Simulation summary

Calculations on Nd3TaO7 (Cmcm) with r²SCAN yield a compression modulus of 141 GPa.

With r²SCAN, we obtain for La$_{2}$ZnGe$_{6}$ (Cmce, #64) a nearest-neighbour Ge–Ge distance of 2.47 Å, a first-neighbor distance r(Zn–Ge) of 2.56 Å and a first-neighbor distance r(La–Ge) of 3.17 Å.

With r²SCAN, we obtain for monoclinic Bi$_{4}$Ti$_{3}$O$_{12}$ (remark: signs depend on the cell's orientation) an EO coefficient r33 of -14.9 pm/V, an EO coefficient r23 of -8.36 pm/V, an EO coefficient r13 of -4.78 pm/V, an EO coefficient r42 of -3.57 pm/V, an EO coefficient r51 of 3.04 pm/V and an EO coefficient r62 of 1.95 pm/V.

Calculations on FeOF (Pmmn) with r2SCAN+U+rVV10 yield a first-neighbor distance r(Fe–O) of 1.96 Å and a first-neighbor distance r(Fe–F) of 1.97 Å.

Calculations on hexagonal WC (11-20)/monoclinic ScTaO$_{4}$ (010) with r2SCAN+rVV10 (remark: this method failed a lab check: work of separation) yield a work of separation of 2.07 J m⁻².

With r2SCAN+rVV10, we obtain for CsAg2AuS2 (C2/m) a number of electrons in occupied 5p states per Cs atom of 6.0, a Cs 5p-band center vs. VBM (occupied states) of -8.37 eV, a number of electrons in occupied 4d states per Ag atom of 9.8, an Ag 4d-band center vs. VBM (occupied states) of -3.95 eV, a number of electrons in occupied 5d states per Au atom of 9.6 and an Au 5d-band center vs. VBM (occupied states) of -3.64 eV.

Calculations on rhombohedral Bi3CeS8Tl4 (R-3m, #166) with r2SCAN+rVV10 yield an abs(m$_{spin}$) on Ce (SOC) of 0.90 μ_B.

Calculations on Hf$_{2}$GaC (R3m, #160) with optB88-vdW yield a density of states N(E) averaged over approximately E$_{F}$ ± 0.4 eV of 0.341 states/eV per atom.